Compound	Symmetry	System	Method	Result
LaTe₂	C2/m	uniaxial strain ∥ [100]: +1.5%, transverse dimensions constant	r²SCAN	average nearest-neighbor distance 3.127 Å; shortest Te–neighbor distance in the first coordination shell 2.858 Å; distance from tellurium to the furthest atom in its first coordination sphere 3.387 Å
(10-11) VW₈Mo₄ surface	R-3m	t_film = 7.6 Å	r²SCAN	average nearest-neighbor distance 2.583 Å; vertical distance between the film's topmost and bottommost nuclei 6.823 Å; smallest interatomic separation 2.480 Å
HfTaS₂Se₂	-	atomically thin sheet, isotropic in-plane strain of +2.4%	r²SCAN	average nearest-neighbor distance 2.545 Å; thickness between the outermost atoms 3.207 Å; shortest Hf–neighbor distance in the first coordination shell 2.552 Å; distance from hafnium to the furthest atom in its first coordination sphere 2.681 Å
Cs2N3I	P4/mbm	on the lattice of Cs2N3Br	r²SCAN	average nearest-neighbor distance 2.292 Å; mean distance between the iodine site and the 18 closest atoms 4.115 Å
(10-10) Nb₂IrCo₃ surface	P6₃/mmc	t_film = 8.2 Å	r²SCAN	average nearest-neighbor distance 2.433 Å; vertical distance between the film's topmost and bottommost nuclei 6.884 Å; smallest interatomic separation 2.193 Å
SrCu₂GeP	I4mm	at the lattice parameters of SrPd₂GeP	r²SCAN	average nearest-neighbor distance 2.647 Å; mean distance between the copper site and the 4 closest atoms 2.503 Å
(101) Cu₂ZnBr₄ surface	I-42m	t_film = 10.0 Å	HSE06	average nearest-neighbor distance 2.405 Å; vertical distance between the film's topmost and bottommost nuclei 9.023 Å; smallest interatomic separation 2.364 Å